DFT results

MoNi$_2$Al (space group P4/mmm) was studied in PBEsol+DMFT, where its γ equals 10.388 mJ/(mol K²). La$_4$RuGe$_3$ (space group Pmm2) was studied in r2SCAN meta-GGA, where its energy above the convex hull equals 109 meV atom⁻¹, its atomisation energy per atom equals 4.97 eV/atom, its density of states at the Fermi energy equals 0.49 per eV per atom, its bare Sommerfeld coefficient equals 9.28 mJ/(mol K²) and its crystallographic density D$_x$ equals 6.95 g cm⁻³. InMoO4 (space group C2/c) was studied in r2SCAN+U, where its phonon contribution to the entropy (T = 50 K) equals 7.2 J/(mol K), its phonon contribution to the entropy (T = 100 K) equals 28.8 J/(mol K), its phonon contribution to the entropy (T = 200 K) equals 75.6 J/(mol K), its phonon contribution to the entropy (T = 298 K) equals 116.4 J/(mol K), its phonon contribution to the entropy (T = 600 K) equals 205.8 J/(mol K) and its phonon contribution to the entropy (T = 1000 K) equals 278.4 J/(mol K). Within r2SCAN meta-GGA, Y$_3$Rh$_2$Al$_9$ (space group Immm) is found to have an energy above the convex hull of 68 meV atom⁻¹, an atomisation energy per atom of 4.69 eV/atom, a density of states at the Fermi energy of 0.28 per eV per atom, a bare Sommerfeld coefficient of 9.4 mJ/(mol K²) and a crystallographic density D$_x$ of 4.65 g cm⁻³. Within r2SCAN meta-GGA, HfLuB4 (space group Pmmm) is found to have a lowest zone-center optical phonon frequency (negative if imaginary) of 150.2 cm-1, a coefficient of linear expansion at room temperature averaged over the three principal axes of 5.402 10⁻⁶/K, a thermodynamic Grüneisen parameter γ$_{th}$ at room temperature of 1.332, a constant-pressure heat capacity (Cp) at room temperature of 101.52 J/(mol K) and an absolute entropy at 298.15 K of 91.26 J/(mol K). L10 CoPt (space group P4/mmm) was studied in PBEsol+DMFT, where its γ equals 44.82 mJ/(mol K²). RhPdBi6 (space group C2/m) was studied in r2SCAN+rVV10, where its energy above the convex hull equals 29 meV atom⁻¹, its atomisation energy per atom equals 3.33 eV/atom, its density of states at the Fermi energy equals 0.41 per eV per atom, its bare Sommerfeld coefficient equals 7.76 mJ/(mol K²), its crystallographic density D$_x$ equals 10.51 g cm⁻³ and its heat of formation with spin-orbit effects included equals -0.092 eV/atom. Within r2SCAN meta-GGA, Mg$_4$Pd$_9$Al$_{24}$ (space group P$\bar{1}$) is found to have an energy above the convex hull of 3 meV atom⁻¹, an atomisation energy per atom of 4.02 eV/atom, a density of states at the Fermi energy of 0.23 per eV per atom, a bare Sommerfeld coefficient of 20.4 mJ/(mol K²) and a crystallographic density D$_x$ of 4.58 g cm⁻³. Tb3Co3Ga (space group Cmcm) was studied in r2SCAN meta-GGA, where its energy above the convex hull equals 54 meV atom⁻¹, its density of states at the Fermi energy equals 0.55 per eV per atom, its bare Sommerfeld coefficient equals 9.10 mJ/(mol K²), its crystallographic density D$_x$ equals 8.94 g cm⁻³ and its net non-4f magnetic moment equals 2.95 μB per formula unit. Tb$_2$Rh$_4$Ga$_3$ (space group Cmce) was studied in a learned potential, quasi-harmonic to first order, at constant pressure, without any electrons' part, on a structure that the potential relaxed and DFT didn't, where its C$_p$ at room temperature (MLIP) equals 218.7 J/(mol K). Ba$_3$LaRhO$_6$ (space group R$\bar{3}$c) was studied in r2SCAN meta-GGA, where its phonon contribution to the entropy (T = 50 K) equals 28 J/(mol K), its phonon contribution to the entropy (T = 100 K) equals 90 J/(mol K), its phonon contribution to the entropy (T = 200 K) equals 206 J/(mol K), its phonon contribution to the entropy (T = 298 K) equals 295 J/(mol K), its phonon contribution to the entropy (T = 600 K) equals 472 J/(mol K) and its phonon contribution to the entropy (T = 1000 K) equals 609 J/(mol K). Within r2SCAN meta-GGA, Ni$_6$Pt$_2$Sb (space group P$\bar{1}$) is found to have an energy above the convex hull of 70 meV atom⁻¹, an atomisation energy per atom of 4.72 eV/atom, a density of states at the Fermi energy of 0.99 per eV per atom, a bare Sommerfeld coefficient of 21.06 mJ/(mol K²), a crystallographic density D$_x$ of 12.62 g cm⁻³ and a heat of formation with spin-orbit effects included of -0.073 eV/atom.